{"compound": "AcMnIO6", "space_group": "P312, No. 149", "method": "r2SCAN", "Vzz at the Mn nucleus [×10²¹ V/m²]": 3.59, "Mn quadrupolar asymmetry parameter ηQ": 0.00, "Mn NQCC (absolute value) [MHz]": 28.7, "max. NQR freq. (Mn) [MHz]": 8.60, "Vzz at the Ac nucleus [×10²¹ V/m²]": -20.4, "Ac quadrupolar asymmetry parameter ηQ": 0.00}
{"compound": "RbBa4Sb3O", "space_group": "I4/mcm, No. 140", "method": "r2SCAN+rVV10", "percent change in lattice parameter a per 1% change in volume": 0.33, "axial strain εc (%) at a volume strain of 1%": 0.34}
{"compound": "MnTiV2O6", "space_group": "P1, No. 1", "method": "r2SCAN+U", "Vzz at the Mn nucleus [×10²¹ V/m²]": 3.59, "Mn quadrupolar asymmetry parameter ηQ": 0.09, "Mn NQCC (absolute value) [MHz]": 28.6, "max. NQR freq. (Mn) [MHz]": 8.57, "Vzz at the Ti nucleus [×10²¹ V/m²]": 2.75, "Ti quadrupolar asymmetry parameter ηQ": 0.15}
{"compound": "Ba2NbO4", "space_group": "I4/mmm, No. 139", "method": "r2SCAN", "lattice parameter a [angstrom]": 4.100, "cell length c [angstrom]": 13.40, "crystallographic density Dx [g cm⁻³]": 6.363, "average nearest-neighbour interatomic distance [angstrom]": 2.232}
{"compound": "Ti3N2", "space_group": "R-3c", "system": "(11-26) surface", "method": "r2SCAN", "surface energy γ [J m⁻²]": 2.5}
{"compound": "K2PaBr2Cl4", "space_group": "I4/mmm, No. 139", "method": "r2SCAN+rVV10", "magnetization [T]": 0.041}
{"compound": "MgZnSe2", "space_group": "P-4m2, No. 115", "system": "H at an interstitial site (H(i)), in the growth limit that most favours this defect", "method": "r2SCAN+rVV10 with HSE06 band edges", "E_form at the VBM (q = +1) [eV]": 0.43, "E_form at the VBM (q = -1) [eV]": 3.92}
{"compound": "InAl2S3", "space_group": "C2/m", "method": "rVV10", "remark": "without LO-TO splitting", "maximum zone-center phonon frequency (no LO-TO splitting) [cm-1]": 460}
{"compound": "NiPd3Cu4", "space_group": "Immm", "method": "r2SCAN", "Vzz at the Ni nucleus [×10²¹ V/m²]": 1.89, "Ni quadrupolar asymmetry parameter ηQ": 0.39, "Ni NQCC (absolute value) [MHz]": 7.41, "max. NQR freq. (Ni) [MHz]": 3.80}
{"compound": "(11-20) MgYNi2Si2 surface", "space_group": "P-3m1, No. 164", "system": "d_slab = 4.0 Å", "method": "LDA", "remark": "doubtful: it includes the strain energy of another functional's geometry", "surface energy γ [J m⁻²]": 1.6}
{"compound": "m-hafnium oxide", "system": "Sn–Sr defect pair (Sn(Hf)–Sr(Hf))", "method": "r2SCAN", "metastable (−/2−) defect level above the top of the valence band [eV]": 0.68, "metastable (2−/3−) defect level above the top of the valence band [eV]": 4.50}
{"compound": "pyrochlore yttrium pyrogermanate", "system": "vacant Ge site (Va(Ge))", "method": "r2SCAN with HSE06 band edges", "300 K emission peak width (FWHM) for capture of a CBM electron by the -3 charge state [eV]": 0.68}
{"compound": "Ta-Ba-Si-Zr-O glass (cation ratio Ta:Ba:Si:Zr = 51:25:17:7)", "method": "r2SCAN+rVV10", "remark": "a learned potential made the glass", "k_min(300 K) in the Cahill-Pohl model [W/(m K)]": 0.70, "high-temperature amorphous limit of thermal conductivity (Cahill–Pohl) [W/(m K)]": 0.75, "longitudinal wave velocity [km/s]": 4.01, "transverse sound velocity [km/s]": 2.08}
{"compound": "CeYAl2O6", "space_group": "Imm2, No. 44", "method": "r2SCAN+U", "VB1–VB2 splitting in the spin channel of the VBM [eV]": 2.68, "energy spacing ΔE between the α- and β-spin valence-band tops [eV]": 2.70}
{"compound": "PuI2Cl6", "space_group": "C2/c, No. 15", "method": "r2SCAN+rVV10", "E_above_hull [meV atom⁻¹]": 82, "cohesion energy [eV/atom]": 2.83, "crystallographic density Dx [g cm⁻³]": 3.86, "DFT+SOC formation energy [eV/atom]": -1.244}
{"compound": "ZnS (110) [F-43m]/Si3Ge (112) [P-4m2] [diamond structure (110)] junction", "method": "r2SCAN+rVV10", "work of interfacial separation [J m⁻²]": 1.97, "shortest nearest-neighbor distance across the interface [angstrom]": 2.25, "interface dipole [eV]": -0.349}